Calculations on CaNiO₂ (space group P4/mmm, tetragonal) (at 12 GPa) with r2SCAN meta-GGA yield a ⟨vF⟩ of 2.234 10⁵ m/s and a maximum site-projected spin moment of 0.153 μB.
With AM05, we obtain for BaPdAs (space group P-6m2) a ⟨vF⟩ of 4.323 10⁵ m/s.
Calculations on Sc₂IrSn (space group P4/mmm, tetragonal) with optPBE-vdW (remark: doubtful) yield a ⟨vF⟩ of 3.577 10⁵ m/s.
With r2SCAN meta-GGA, we obtain for NbGa (space group Cmcm) (-1.5% biaxial strain in the (010) plane) a ⟨vF⟩ of 4.668 10⁵ m/s, an energy difference ΔE with respect to the unstrained lattice of 7.908 meV per atom and an average in-plane stress (σxx + σyy)/2 (tensile > 0) of -5.149 GPa.